First-principles data

PET-MAD-S 1.6 (machine-learned potential) gives ordered In0.5Ga0.5Te (#140) a cell volume V (16 atoms) of 500.2 Å³.